First-principles data

DFT-r2SCAN gives the (131) surface of Fe3Ni2Pd [Cmmm] (ending in Fe3Ni2Pd over Fe3Ni2Pd) a work function of 4.80 eV.

DFT-r2SCAN gives the (001) surface of VRh [P4/mmm] (ending in V over Rh) a work function of 4.72 eV.

DFT-r2SCAN gives tetragonal Ru2Ge3(001) (terminated by 2 Ge, with Ru beneath) a work function of 4.64 eV.

DFT-HSE06 gives a (110) slab of Sc2RuSn (about 9 Å thick (on the ordered crystal's own axes), with Rh for the outermost Ru) a work function of 3.83 eV.

DFT-r2SCAN gives Cr3S4-type FeTi2S4(001) [No. 12] (S-terminated, with Ti beneath) a work function of 4.61 eV.

DFT-r2SCAN gives the (100) surface of TmNi4Cd [F-43m] (ending in Cd over 2 Ni) a work function of 4.29 eV.

DFT-r2SCAN gives the (110) surface of Pd5Cu2In2 [P4/mmm] a work function of 4.46 eV.

DFT-HSE06 gives PdAu4Al(010) [No. 38] (4.0 Å film) a work function of 4.81 eV.